## SrGe₇P₁₀ (space group #1)
GGA-PBEsol results
bulk modulus B: 47 GPa

## intermetallic YSc₃Ni₄ (space group #166)
r²SCAN results
bulk modulus B: 96 GPa

## scandium vanadium cobalt boride ScVCoB₆ (space group #51), (1 1 2) face, ISPIN = 1
r²SCAN results
specific surface energy: 2.65 J m-2

## yttrium nickel indium silicide Y₄Ni₂InSi₄ (space group #12)
r²SCAN results
elastic constant C11: 185 GPa
elastic constant C12: 72.2 GPa
elastic constant C13: 36.6 GPa
elastic constant C22: 189 GPa
elastic constant C23: 61.8 GPa
elastic constant C33: 195 GPa

## intermetallic Sc₂MoPt₉ (space group #123)
r²SCAN results
Sc-3d N(EF) per eV per Sc atom: 0.065
Mo-4d N(EF) per eV per Mo atom: 1.00
Pt-5d N(EF) per eV per Pt atom: 0.37

## BaAu2Ni (space group R-3m)
GGA-PBEsol results
remark: without LO-TO splitting
highest Γ-point phonon frequency: 200 cm^-1

## intermetallic Ag₈In (space group #139), (0 0 1) face, 6.2 Å thick film
HSEsol results
remark: doubtful
DOS within ~0.2 eV of EF: 0.247 states/eV per atom

## Ti₃O₂N₂ (space group #166)
r²SCAN results
magnetic moment per atom: 0.00 μ_B/atom

## intermetallic Mn₅PdPt₄ (space group #12)
r²SCAN results
rigidity modulus: 91 GPa
elastic modulus (E): 232 GPa

## Sr₃TeO₄I₂ (space group #38)
r²SCAN results
electric field gradient Vzz at Te: -39.3 ×10²¹ V/m²
Te-site field-gradient asymmetry parameter: 0.00
electric field gradient Vzz at O: 9.87 ×10²¹ V/m²
O-site field-gradient asymmetry parameter: 0.44
magnitude of CQ(O): 6.11 MHz
max. NQR freq. (O): 1.77 MHz

## intermetallic CaZnSn (space group #186)
GGA-PBEsol results
DOS within ~0.2 eV of EF: 0.121 states/eV per atom

## amorphous Al3O3N, interstitial Cl
HSE06 results
remark: this method missed its lab check in oxides; a learned potential made the glass; only 3 of 6 sites gave a value
σ[ε_vert(+1→0) − E_VBM] over sites: 0.38 eV

## intermetallic Nb₂Ni₉Ag (space group #123)
r²SCAN results
density of states at the Fermi level: 0.26 per eV per atom

## orthorhombic CsPbBr3 (space group Pnma)
r²SCAN results
enthalpy of formation: -1.62 eV per atom

## Ba2FeTiO6 (space group P3m1)
r2SCAN+U results
magnetic moment per atom: 0.07 μ_B/atom

## CuPt-ordered Ga₀.₅Al₀.₅As
derived from a search for surface states (r2SCAN) results
remark: may differ on a face or cut of like energy
semi-local surface gap normalised to the bulk value, Eg,surf/Eg,bulk: 96 %

## SmCoGa2 (space group Cmmm)
r²SCAN results
elastic constant C11: 177 GPa
elastic constant C12: 56.1 GPa
elastic constant C13: 48.6 GPa
elastic constant C22: 187 GPa
elastic constant C23: 73.8 GPa
elastic constant C33: 137 GPa

## cesium rubidium silver antimonide CsRb₂Ag₃Sb₂ (space group #166)
r2SCAN+rVV10 shifted to the HSE06 gap results
long-wavelength index of refraction: 2.77
optical permittivity ε_opt: 7.68
refractive index n (λ = 589 nm): 3.58
static electronic birefringence: 0.080
Δn at 589 nm: 0.096
direct absorption onset at α = 1 μm⁻¹: 1.86 eV

## SnF₄ (tin(IV) fluoride) (space group #15), at 2 GPa
HSE06+D3 results
remark: without LO-TO splitting
highest Γ-point phonon frequency: 562 cm^-1

## intermetallic YMgAu₄ (space group #12)
r²SCAN results
DOS at the Fermi level (SOC included): 0.38 per eV per atom

## GeSb₂Se₄ (space group #160)
HSE06+D3 results
V/N: 25.0 Å³ per atom

## zirconium rhenium silicide ZrReSi (space group #129), (0 0 1) face
r²SCAN results
specific surface energy: 1.53 J m-2

## ordered ZrS₀.₅Te₁.₅ (space group #6), with the lattice vectors of Ti₂STe₃
vdW-DF results
DOS within ~0.2 eV of EF: 0.309 states/eV per atom

## chromium sulfide Cr₁₉S₃₀ (space group #2)
r²SCAN results
V/N: 17.7 Å³ per atom

## intermetallic V₂MnOs (space group #123)
MS-PBEl results
theoretical band gap: 0.00 eV

## chromium gallium boride Cr₄GaB₄ (space group #71)
r²SCAN results
enthalpy of formation: -0.33 eV per atom

## Sc₅Si₃(0001) (P6₃/mcm)/La₂O₃(0001) (P-3m1) junction
r2SCAN+rVV10 results
shortest film–substrate distance: 2.02 Å
interface dipole Δ: 1.41 eV

## potassium sodium palladium sulfide KNaPdS₂ (space group #36), neutral Pd vacancy, cell size N_atoms = 50
HSE06 results
theoretical energy gap between occupied and unoccupied states: 0.219 eV
largest single-site spin moment (m_max): 0.269 Bohr magnetons

## lutetium oxide Lu₃O (space group #193), with the lattice vectors of Sc₃O
GGA-PBEsol results
DOS within ~0.2 eV of EF: 0.807 states/eV per atom
Hill-averaged shear modulus GH: 67.50 GPa
aggregate Young's modulus Y (VRH): 172.1 GPa
C11: 223.3 GPa
C12: 96.25 GPa
C13: 73.74 GPa

## Na5UO5 (space group C2/m)
r2SCAN+U results
magnetic moment per atom: 0.00 μ_B/atom

## ordered Sn₀.₅Ge₀.₅As (space group #122)
HSE06 results
DOS within ~0.4 eV of EF: 0.189 states/eV per atom

## zinc beryllium telluride ZnBeTe₂ (space group #31), Te on the Zn site
r2SCAN+rVV10 with HSE06 band edges results
ZPL (h⁺ capture at q = -1): 1.44 eV
lattice relaxation energy for hole capture by the -1 charge state: 0.70 eV
free-to-bound emission peak (radiative hole capture, initial q = -1): 0.74 eV
emission bandwidth at 300 K for hole capture by a center of charge -1: 0.45 eV